Computed values

Sc4AsSb2Bi [P2/m], -2.4% biaxial strain in the (001) plane; PBEsol; lowest zone-center optical phonon frequency (negative if imaginary): 62.92 cm⁻¹
SmNi9In2 [P4/mbm]; r2SCAN; bulk modulus: 154 GPa
ML PbI2/VSe2 interface; r2SCAN+rVV10; work of adhesion W_adh for rigid separation: 0.204 J/m²; interfacial spacing: 3.582 Å; contact work function: 5.235 eV; ΔE_vac on adding the sheet: -0.116 eV
NpH2Cl8 [C2/m]; r2SCAN+rVV10; total magnetic moment per atom: 0.09 μB per atom